DFT results

Formula & Space group & Method & Result \\
\hline
FeTe$_{2}$ (iron ditelluride) & Pa-3 & r2SCAN & unit cell volume 296.2 Å³; number of atoms in the cell 12 \\
GeSn$_{2}$S$_{3}$Se$_{3}$ & R3 & r2SCAN+D3(BJ) & cell volume V (hexagonal axes, Z = 3) 634.1 Å³ \\